Computed values

Sn2Sb2Te4S (P-3m1) by r2SCAN+rVV10 (remark: has imaginary modes) => wavenumber of the most imaginary phonon mode -29 cm⁻¹
BaSr2Hf2O7 (I4/mmm) by r2SCAN (remark: has imaginary modes) => wavenumber of the most imaginary phonon mode -99 cm⁻¹, highest lattice vibrational frequency 829 cm⁻¹, highest zone-centre LO frequency 704 cm⁻¹
K2Na4Co2O5 (P42/mnm) by r2SCAN+U (remark: has imaginary modes) => wavenumber of the most imaginary phonon mode -36 cm⁻¹, highest lattice vibrational frequency 717 cm⁻¹, highest zone-centre LO frequency 715 cm⁻¹
CrBAsO (Pmc21) by r2SCAN (remark: has imaginary modes) => wavenumber of the most imaginary phonon mode -128 cm⁻¹
SrZn3(CO3)4 (R32) by r2SCAN (remark: has imaginary modes) => wavenumber of the most imaginary phonon mode -46 cm⁻¹, highest lattice vibrational frequency 1603 cm⁻¹, highest zone-centre LO frequency 1603 cm⁻¹
Ag3RhF8 (C222) by r2SCAN (remark: has imaginary modes) => wavenumber of the most imaginary phonon mode -20 cm⁻¹
SrHfVO5 (C2/c) by r2SCAN+U (remark: has imaginary modes) => wavenumber of the most imaginary phonon mode -11 cm⁻¹, highest lattice vibrational frequency 865 cm⁻¹
Cr4Al11 (P-1) by r2SCAN (remark: has imaginary modes) => wavenumber of the most imaginary phonon mode -43 cm⁻¹, highest lattice vibrational frequency 417 cm⁻¹
AgFeCr2O8 (P-3m1) by r2SCAN+U (remark: has imaginary modes) => wavenumber of the most imaginary phonon mode -80 cm⁻¹, highest lattice vibrational frequency 1036 cm⁻¹
hexagonal BaFeO3 by r2SCAN+U (remark: has imaginary modes) => wavenumber of the most imaginary phonon mode -478 cm⁻¹
Hf(BH4)4 (P-43m) by r2SCAN+rVV10 (remark: has imaginary modes) => wavenumber of the most imaginary phonon mode -208 cm⁻¹, highest lattice vibrational frequency 2693 cm⁻¹
Ti6Ga2N (P4/mmm) by r2SCAN (remark: has imaginary modes) => wavenumber of the most imaginary phonon mode -72 cm⁻¹, highest lattice vibrational frequency 645 cm⁻¹
MgFe2F6 (Pnnm) by r2SCAN+U (remark: has imaginary modes) => wavenumber of the most imaginary phonon mode -208 cm⁻¹, highest lattice vibrational frequency 556 cm⁻¹, highest zone-centre LO frequency 556 cm⁻¹
SrYCuSeS2 (Cmcm) by r2SCAN (remark: has imaginary modes) => wavenumber of the most imaginary phonon mode -30 cm⁻¹, highest lattice vibrational frequency 305 cm⁻¹, highest zone-centre LO frequency 305 cm⁻¹
Bi2FeO6 (P321) by r2SCAN+U (remark: has imaginary modes) => wavenumber of the most imaginary phonon mode -126 cm⁻¹
K3NaBe2F8 (P-3m1) by r2SCAN (remark: has imaginary modes) => wavenumber of the most imaginary phonon mode -38 cm⁻¹, highest lattice vibrational frequency 982 cm⁻¹, highest zone-centre LO frequency 982 cm⁻¹